Computed values

r2SCAN+rVV10 predicts that C14H6Ag2N2NiO10 (space group #2) has an energy above hull of 335 meV/atom, a cohesive energy of 5.30 eV/atom and a density of 2.90 g/cm³. r2SCAN+rVV10 predicts that K3Pm3US8 (space group #166) (remark: 4f levels left out) has an energy above hull of 23 meV/atom, a density of 4.04 g/cm³ and a net moment without 4f moments of 0.00 μB per formula unit. r2SCAN+rVV10 predicts that In3SI7 (space group #156) has an energy above hull of 21 meV/atom, a cohesive energy of 2.54 eV/atom, a density of 5.34 g/cm³ and a formation energy with spin-orbit coupling of -0.609 eV/atom. r2SCAN+U+rVV10 gives Sr2CrCl6 (space group P21/c) an energy above hull of 1 meV/atom and a density of 3.26 g/cm³. r2SCAN meta-GGA gives Cu2O (space group #227) an energy above hull of 241 meV/atom, a cohesive energy of 3.82 eV/atom and a density of 3.24 g/cm³. As measured, Cu2O (Pn-3m) has a cohesive energy of 3.8 eV per atom (heat of atomization of crystalline solid). As measured, Cu2O (cuprite, Pn-3m) has a density of 6.104 g/cm³ (from cell volume). r2SCAN+rVV10 gives C13H12ClNO (space group #4) an energy above hull of 159 meV/atom, a cohesive energy of 5.08 eV/atom and a density of 1.47 g/cm³. r2SCAN+rVV10 predicts that CsLaBeSe3 (space group Cmcm) has an energy above hull of 65 meV/atom, a cohesive energy of 4.48 eV/atom and a density of 4.57 g/cm³. r2SCAN+rVV10 gives Tl2PtBrCl5 (space group #107) an energy above hull of 3 meV/atom, a cohesive energy of 3.08 eV/atom, a density of 6.11 g/cm³ and a formation energy with spin-orbit coupling of -0.942 eV/atom.